First-principles data

DFT (PBE) run on SiO2 in P63/mmc finished: volume of the unit cell = 386.6 Å³, number of atoms in the cell = 18
DFT (PBEsol) run on rhombohedral Ca1 I1 N1 Sr1 in R3̄m finished: volume of the unit cell (hexagonal axes) = 577.7 Å³, number of atoms in the cell = 24, volume per atom = 24.07 Å³
PET-MAD-S 1.6 (machine-learned potential) run on monoclinic Cs2 S1 Sr2 Te2 in C2/m finished: volume of the unit cell = 647.5 Å³, number of atoms in the cell = 14
PW91 run on rutile SnO₂ finished: volume of the unit cell = 74.94 Å³, number of formula units Z = 2, volume per atom = 12.49 Å³
r²SCAN+U run on orthorhombic Ce1 Fe2 La1 O6 in Pmc2₁ finished: volume of the unit cell = 242.8 Å³, number of atoms in the cell = 20, volume per atom = 12.14 Å³
DFT (r2SCAN) run on tetragonal Ag3 Y2 in I4/mmm finished: volume of the unit cell = 223.3 Å³, number of atoms in the cell = 10
DFT (r2SCAN) run on monoclinic Er1 F5 Zn1 in C2/c finished: volume of the unit cell = 397.9 Å³, number of atoms in the cell = 28, volume per atom = 14.21 Å³
DFT (r2SCAN) run on hexagonal Bi2 Ga1 Hf6 in P6̄2m finished: volume of the unit cell (9 atoms) = 197.5 Å³
r²SCANh run on orthorhombic Ir1 Ni1 O4 in Cmmm finished: volume of the unit cell = 122.4 Å³, number of formula units Z = 2
DFT (PBEsol) run on monoclinic In2 O4 Sr1 in P2₁/m finished: volume of the unit cell = 205.7 Å³, number of atoms in the cell = 14
hybrid DFT (HSE06) run on rhombohedral Be1 Hg1 S2 in R3m finished: volume of the unit cell (hexagonal axes, 12 atoms) = 235.7 Å³
r²SCAN+rVV10 run on rutile-type ZrO₂ finished: volume of the unit cell = 76.74 Å³, number of atoms in the cell = 6
DFT (PBEsol) run on tetragonal Ga1 Si1 Zr4 in I422 finished: volume of the unit cell = 231.2 Å³, number of atoms in the cell = 12
DFT (PBEsol) run on tetragonal C1 Co2 Ru1 Zr1 in P4/mmm finished: volume of the unit cell (Z = 1) = 58.77 Å³
DFT (r2SCAN) run on cubic Gd3 In2 Ni6 in Im3̄m finished: volume of the unit cell (44 atoms) = 764.7 Å³, volume per atom = 17.38 Å³
r²SCAN+rVV10 run on hexagonal Hf9 Pb1 Pd1 Zn3 in P6₃/mmc finished: volume of the unit cell (28 atoms) = 568.7 Å³
DFT (r2SCAN) run on tetragonal As4 W5 in I4/m finished: volume of the unit cell (Z = 2) = 305.4 Å³, volume per atom = 16.96 Å³
DFT (r2SCAN) run on monoclinic Fe3 Sc2 Si3 in C2/m finished: volume of the unit cell = 469.4 Å³, number of formula units Z = 4
rVV10 run on Sn3F8 in P21/c finished: volume of the unit cell = 344.9 Å³, number of formula units Z = 2
optB88-vdW run on monoclinic Hf1 O7 Si2 Sn1 in C2 finished: volume of the unit cell (22 atoms) = 284.5 Å³
WC run on tetragonal Au1 Ga1 in I4₁/amd finished: volume of the unit cell = 138.0 Å³, number of formula units Z = 4
r²SCAN+rVV10 run on CoAlCl6 in C2/m finished: volume of the unit cell (Z = 4) = 668.4 Å³
LAK run on MoCo3 in Pm-3m (remark: doubtful) finished: volume of the unit cell (4 atoms) = 53.14 Å³
DFT (PBEsol) run on tetragonal ordered Hf₀.₅Ti₀.₅O₂ in P4̄2₁m finished: volume of the unit cell = 136.0 Å³, number of atoms in the cell = 12